{"compound": "Na3 Np2 S6 Y1", "space_group": "C2/m, No. 12", "method": "r2SCAN meta-GGA", "E_above_hull [meV atom⁻¹]": 0.0, "atomization energy per atom [eV atom⁻¹]": 4.82, "volumetric mass density [g/cm3]": 4.83, "formation energy with SOC [eV atom⁻¹]": -1.939}
{"compound": "As3 Ba2 Pa1", "space_group": "C2/m, No. 12", "method": "r²SCAN+rVV10", "E_above_hull [meV atom⁻¹]": 0.0, "atomization energy per atom [eV atom⁻¹]": 4.79, "volumetric mass density [g/cm3]": 6.37, "formation energy with SOC [eV atom⁻¹]": -1.390}
{"compound": "B1 Cl4 Cs1", "space_group": "P4_2/nmc, No. 137", "method": "r²SCAN+rVV10", "E_above_hull [meV atom⁻¹]": 7, "atomization energy per atom [eV atom⁻¹]": 3.70, "volumetric mass density [g/cm3]": 2.70}
{"compound": "F2 O1", "space_group": "Pnma, No. 62", "method": "r²SCAN+rVV10", "E_above_hull [meV atom⁻¹]": 82, "atomization energy per atom [eV atom⁻¹]": 1.57, "volumetric mass density [g/cm3]": 2.28}
{"compound": "In1 Se2 Sr1", "space_group": "P1, No. 1", "method": "r²SCAN+rVV10", "E_above_hull [meV atom⁻¹]": 113, "atomization energy per atom [eV atom⁻¹]": 3.91, "volumetric mass density [g/cm3]": 4.76}
{"compound": "Ni1 O9 Se3", "space_group": "Cc, No. 9", "method": "r²SCAN+U", "E_above_hull [meV atom⁻¹]": 59, "volumetric mass density [g/cm3]": 3.91}
{"compound": "Al12 Ca1 O19", "space_group": "P6_3mc, No. 186", "measured": "Al12 Ca1 O19 (hibonite, P63/mmc): density 3.69 g/cm³", "method": "r2SCAN meta-GGA", "E_above_hull [meV atom⁻¹]": 2, "atomization energy per atom [eV atom⁻¹]": 6.41, "volumetric mass density [g/cm3]": 3.79}
{"compound": "TlScSnTe3", "space_group": "P21/m", "method": "r²SCAN+rVV10", "E_above_hull [meV atom⁻¹]": 31, "atomization energy per atom [eV atom⁻¹]": 3.71, "volumetric mass density [g/cm3]": 6.43, "formation energy with SOC [eV atom⁻¹]": -0.754}
{"compound": "CdIr2S4", "space_group": "Fd-3m", "method": "r2SCAN meta-GGA", "E_above_hull [meV atom⁻¹]": 0.0, "atomization energy per atom [eV atom⁻¹]": 4.49, "volumetric mass density [g/cm3]": 7.76, "formation energy with SOC [eV atom⁻¹]": -0.612}
{"compound": "C20H28CoN4O12", "space_group": "P-1, No. 2", "method": "r²SCAN+rVV10", "E_above_hull [meV atom⁻¹]": 133, "atomization energy per atom [eV atom⁻¹]": 4.79, "volumetric mass density [g/cm3]": 1.69}
{"compound": "Al1 O6 Ti1 V1", "space_group": "P4_2nm, No. 102", "method": "r2SCAN meta-GGA", "E_above_hull [meV atom⁻¹]": 76, "atomization energy per atom [eV atom⁻¹]": 6.27, "volumetric mass density [g/cm3]": 4.24}
{"compound": "Ba2 Ce3 S8", "space_group": "C2/m, No. 12", "method": "r²SCAN+rVV10", "E_above_hull [meV atom⁻¹]": 101, "atomization energy per atom [eV atom⁻¹]": 5.36, "volumetric mass density [g/cm3]": 3.92}
{"compound": "O8 S2 V1", "space_group": "P1, No. 1", "method": "r²SCAN+U", "E_above_hull [meV atom⁻¹]": 18, "volumetric mass density [g/cm3]": 2.82}
{"compound": "Pa1 Se5 Tl5", "space_group": "C2/m, No. 12", "method": "r²SCAN+rVV10", "E_above_hull [meV atom⁻¹]": 33, "atomization energy per atom [eV atom⁻¹]": 3.69, "volumetric mass density [g/cm3]": 7.79, "formation energy with SOC [eV atom⁻¹]": -0.712}
{"compound": "Cl6 In1 K3", "space_group": "P2_1/c, No. 14", "method": "r²SCAN+rVV10", "E_above_hull [meV atom⁻¹]": 0.0, "atomization energy per atom [eV atom⁻¹]": 3.35, "volumetric mass density [g/cm3]": 2.68}
{"compound": "Ba2TiMoO6", "space_group": "I4/mmm", "method": "r²SCAN+U", "E_above_hull [meV atom⁻¹]": 6, "volumetric mass density [g/cm3]": 6.47}
{"compound": "Cd1 Cl8 Y2", "space_group": "C2/m, No. 12", "method": "r²SCAN+rVV10", "E_above_hull [meV atom⁻¹]": 22, "atomization energy per atom [eV atom⁻¹]": 4.20, "volumetric mass density [g/cm3]": 3.51}
{"compound": "Cl6 K1 Sr1 Y1", "space_group": "P-31c, No. 163", "method": "r²SCAN+rVV10", "E_above_hull [meV atom⁻¹]": 48, "atomization energy per atom [eV atom⁻¹]": 4.35, "volumetric mass density [g/cm3]": 2.49}
{"compound": "Cu1 Hg1 I1 S1", "space_group": "Pna2_1, No. 33", "measured": "Cu1 Hg1 I1 S1 (orthorhombic, low-temperature): density 6.71 g/cm³", "method": "r²SCAN+rVV10", "E_above_hull [meV atom⁻¹]": 19, "atomization energy per atom [eV atom⁻¹]": 2.62, "volumetric mass density [g/cm3]": 6.81, "formation energy with SOC [eV atom⁻¹]": -0.271}
{"compound": "I1 O6 Rb1 Sr2", "space_group": "P2_1/c, No. 14", "method": "r2SCAN meta-GGA", "E_above_hull [meV atom⁻¹]": 0.0, "atomization energy per atom [eV atom⁻¹]": 4.17, "volumetric mass density [g/cm3]": 4.94, "formation energy with SOC [eV atom⁻¹]": -1.892}
{"compound": "Cl6 K1 Rb2 Sb1", "space_group": "P2_1/c, No. 14", "method": "r²SCAN+rVV10", "E_above_hull [meV atom⁻¹]": 15, "atomization energy per atom [eV atom⁻¹]": 3.17, "volumetric mass density [g/cm3]": 2.84, "formation energy with SOC [eV atom⁻¹]": -1.839}
{"compound": "Heusler Ru2TiSn", "method": "r2SCAN meta-GGA", "E_above_hull [meV atom⁻¹]": 0.0, "atomization energy per atom [eV atom⁻¹]": 5.78, "volumetric mass density [g/cm3]": 10.02, "formation energy with SOC [eV atom⁻¹]": -0.644}
{"compound": "Ag1 Bi3 Te5", "space_group": "C2/m, No. 12", "method": "r²SCAN+rVV10", "E_above_hull [meV atom⁻¹]": 25, "atomization energy per atom [eV atom⁻¹]": 2.80, "volumetric mass density [g/cm3]": 7.67, "formation energy with SOC [eV atom⁻¹]": -0.149}
{"compound": "Cl8 H2 K1 Re1", "space_group": "P-1, No. 2", "method": "r²SCAN+rVV10", "E_above_hull [meV atom⁻¹]": 10, "atomization energy per atom [eV atom⁻¹]": 3.06, "volumetric mass density [g/cm3]": 3.11, "formation energy with SOC [eV atom⁻¹]": -1.047}
{"compound": "Pa1 Se4 Tl3", "space_group": "Cmmm, No. 65", "method": "r²SCAN+rVV10", "E_above_hull [meV atom⁻¹]": 0.0, "atomization energy per atom [eV atom⁻¹]": 4.03, "volumetric mass density [g/cm3]": 7.81, "formation energy with SOC [eV atom⁻¹]": -0.892}
{"compound": "Ba2 Sb4 Sr3", "space_group": "P2_1/c, No. 14", "method": "r²SCAN+rVV10", "E_above_hull [meV atom⁻¹]": 0.0, "atomization energy per atom [eV atom⁻¹]": 3.68, "volumetric mass density [g/cm3]": 5.11, "formation energy with SOC [eV atom⁻¹]": -1.296}
{"compound": "ordered K0.5Li1.5PaS3", "space_group": "C2/m, No. 12", "method": "r2SCAN meta-GGA", "E_above_hull [meV atom⁻¹]": 77, "atomization energy per atom [eV atom⁻¹]": 4.69, "volumetric mass density [g/cm3]": 4.05, "formation energy with SOC [eV atom⁻¹]": -1.670}
{"compound": "B12 Cl12 Cs2", "space_group": "R-3, No. 148", "method": "r2SCAN meta-GGA", "E_above_hull [meV atom⁻¹]": 0.0, "atomization energy per atom [eV atom⁻¹]": 4.60, "volumetric mass density [g/cm3]": 2.23}
{"compound": "TlCaI3", "space_group": "Cmcm", "method": "r²SCAN+rVV10", "E_above_hull [meV atom⁻¹]": 0.0, "atomization energy per atom [eV atom⁻¹]": 3.19, "volumetric mass density [g/cm3]": 5.33, "formation energy with SOC [eV atom⁻¹]": -1.358}
{"compound": "Au1 Cd2 Na3 O6", "space_group": "C2/m, No. 12", "method": "r2SCAN meta-GGA", "E_above_hull [meV atom⁻¹]": 0.0, "atomization energy per atom [eV atom⁻¹]": 3.33, "volumetric mass density [g/cm3]": 6.50, "formation energy with SOC [eV atom⁻¹]": -1.188}
{"compound": "As6 Ca5 Sn2", "space_group": "Pbam, No. 55", "method": "r²SCAN+rVV10", "E_above_hull [meV atom⁻¹]": 0.0, "atomization energy per atom [eV atom⁻¹]": 3.85, "volumetric mass density [g/cm3]": 4.46, "formation energy with SOC [eV atom⁻¹]": -1.055}
{"compound": "Cu3PS4", "space_group": "I-42m", "method": "r2SCAN meta-GGA", "E_above_hull [meV atom⁻¹]": 6, "atomization energy per atom [eV atom⁻¹]": 3.73, "volumetric mass density [g/cm3]": 4.23}